Simulation summary

crystal	symmetry	functional	volume per atom [A^3/atom]
Rb3InH6	Cmc21	r2SCAN	23.3
hexagonal PtY6Te2	P-62m	r²SCAN+rVV10	26.9